Calculated properties

- orthorhombic Ga2Hf in Imma: DFT (r2SCAN) energy of formation -0.5 eV per atom